Computed values

1. cubic cesium sodium iridium chloride (Cs2NaIrCl6) (Fm-3m): rev-vdW-DF2 computed VBM–CBM gap 1.38 eV
2. In3SbS6 (P21/m), (010) surface, 5.8 Å film: HSE06 computed VBM–CBM gap 1.55 eV